r²SCAN gives Ag8CdAl2 in C2/m a net magnetic moment of 0.00 μB per formula unit.

GGA-PBE predicts that Li2O3V in Cc has a net magnetic moment of 1.00 μB per formula unit.

r2SCAN+rVV10 predicts that BiHgO2Br in C2/c has a net magnetic moment of 0.00 μB per formula unit.

r2SCAN+rVV10 predicts that Sr8Zn4Ta3SbO20F4 in P1 has a net magnetic moment of 0.00 μB per formula unit.

r²SCAN gives SeSiTh in I4/mmm a net magnetic moment of 0.00 μB per formula unit.

r2SCAN+SOC gives F6KOs in R-3 (remark: other calculations of this phase find no net moment) a net magnetic moment of 2.92 μB per formula unit.

r²SCAN predicts that F4FrGa in P-62m has a net magnetic moment of 0.00 μB per formula unit.

r²SCAN predicts that L12 AlCu3 has a net magnetic moment of 0.00 μB per formula unit.

GGA-PBE gives Rb3ScF6 in Fm-3m a net magnetic moment of 0.00 μB per formula unit.

r²SCAN gives As2CsOTi2 in P4/mmm (remark: the magnetic order is undecided) a net magnetic moment of 0.49 μB per formula unit.

r²SCAN gives BaSrRhO3 in C2/m a net magnetic moment of 1.00 μB per formula unit.

r2SCAN+rVV10 gives Bi2C2Ti3 in R-3m a net magnetic moment of 0.00 μB per formula unit.

r2SCAN+rVV10 gives green phase BaCuHo2O5 (remark: in its own antiferromagnetic order; 4f moments left out) a net magnetic moment of 0.00 μB per formula unit.

r²SCAN gives Ag5Cd8Pd3 in Pm-3m a net magnetic moment of 0.00 μB per formula unit.

r²SCAN gives Nb2MnCo3 in P63/mmc (remark: other calculations of this phase find no net moment) a net magnetic moment of 6.27 μB per formula unit.

r²SCAN gives Ag6Si2Sr in P4/mmm a net magnetic moment of 0.00 μB per formula unit.

r²SCAN predicts that Cu2FeHf in P1 (remark: the magnetic order is undecided) has a net magnetic moment of 1.83 μB per formula unit.

r²SCAN predicts that C14 LuMg2 has a net magnetic moment of 0.00 μB per formula unit.

r²SCAN gives BO3S3Sm3 in P-1 (remark: 4f moments left out) a net magnetic moment of 0.00 μB per formula unit.

r²SCAN gives ReRu2IrSi6 in Pbcn a net magnetic moment of 0.00 μB per formula unit.

r2SCAN+rVV10 predicts that Co3ScTi2 in P4/mmm has a net magnetic moment of 2.06 μB per formula unit.

r²SCAN predicts that AsB2O6Rb in Pna21 has a net magnetic moment of 0.00 μB per formula unit.

r2SCAN+rVV10 gives Ag2MgTe2 in Fdd2 a net magnetic moment of 0.00 μB per formula unit.

r²SCAN predicts that HfNZr4 in C2/c has a net magnetic moment of 0.00 μB per formula unit.

r²SCAN gives CeIrNP in P4/nmm a net magnetic moment of 0.00 μB per formula unit.

r2SCAN+rVV10 gives AgAlAu4Zn2 in P4/mmm a net magnetic moment of 0.00 μB per formula unit.

r²SCAN gives C2TiW in R-3m a net magnetic moment of 0.00 μB per formula unit.

r2SCANh predicts that Zn15BeTi16O48 in R3 has a net magnetic moment of 0.00 μB per formula unit.

WC gives CoAg4Sn in C2/m (remark: another spin order may be lower) a net magnetic moment of 1.62 μB per formula unit.

r²SCAN predicts that Au2La5Sb in I4/mcm has a net magnetic moment of 1.16 μB per formula unit.

HSEsol predicts that ZB AsGa has a net magnetic moment of 0.00 μB per formula unit.

r²SCAN gives K3AlZrBr10 in P1 a net magnetic moment of 0.00 μB per formula unit.